Within PBEsol, Si4GeSn3 (space group Cm) is found to have a density of states within about 0.2 eV of the Fermi energy of 0.038 states/eV per atom.